Crystal; Space group; Method; Remark; Result; lab value
CaGeN2; P41212, tetragonal; r²SCAN; -; "density 4.32 g/cm³; energy above competing phases 23 meV/atom; cohesive energy 4.65 eV/atom"; -
HfZr2N4; Cmcm; r²SCAN; -; "density 8.14 g/cm³; energy above competing phases 59 meV/atom; cohesive energy 7.04 eV/atom"; -
PtV3O9; C2/c; r²SCAN; -; density 4.17 g/cm³; -
IrNiEr; Imma, orthorhombic; r²SCAN; -; "density 14.45 g/cm³; energy above competing phases -13 meV/atom; states at Fermi level 0.83 per eV per atom"; -
GaCd2CuTe4; I-42m, tetragonal; r2SCAN+rVV10; -; "density 5.90 g/cm³; energy above competing phases 24 meV/atom; cohesive energy 2.87 eV/atom"; -
LaAgTi2O6; R32; r²SCAN; -; "density 6.25 g/cm³; energy above competing phases 47 meV/atom; cohesive energy 6.29 eV/atom"; -
Ta2MgS4; P-3m1, trigonal; r2SCAN+rVV10; -; "density 6.98 g/cm³; energy above competing phases 144 meV/atom; cohesive energy 5.66 eV/atom"; -
MoCoHg2O6; P-1, triclinic; r2SCAN+U; -; "density 6.90 g/cm³; energy above competing phases 39 meV/atom"; -
Fe2Pt5Ni; I4/mmm, tetragonal; r²SCAN; -; "density 16.77 g/cm³; mean distance to the nearest neighbour 2.706 Å; lattice constant a 5.480 Å; lattice constant c 7.555 Å; mean distance from Ni to its 12 nearest neighbours 2.717 Å; mean distance from Pt to its 12 nearest neighbours 2.717 Å"; -
kalicinite (KHCO3); -; r2SCAN+rVV10; -; "density 2.28 g/cm³; energy above competing phases -42 meV/atom; cohesive energy 4.92 eV/atom"; density 2170 kg/m³ (298 K)
a-WAlHfSi (atomic ratio W:Al:Hf:Si = 45:25:15:15); -; r²SCAN; "a learned potential made the glass; some cells are partly ordered"; density 12.2 g/cm³; -
a-MoCo (atomic ratio Mo:Co = 77:23); -; r²SCAN; "a learned potential made the glass; some cells are partly ordered"; density 9.83 g/cm³; -